DFT results

Ti8Nb in I4/mmm; PBEsol; unit cell volume: 302.1 Å³; number of atoms in the cell: 18; volume per atom: 16.78 Å³
Mg2Os4IrSi3 in R3m; r2SCAN; unit cell volume (hexagonal axes, 30 atoms): 396.6 Å³
Be2Hg2SeTe3 in P3m1, no. 156; PBE0; cell volume: 216.9 Å³; number of formula units Z: 1
Pb3S5Zn2 in C2/m, no. 12; PBEsol; unit cell volume: 484.9 Å³; number of atoms in the cell: 20; volume per atom: 24.25 Å³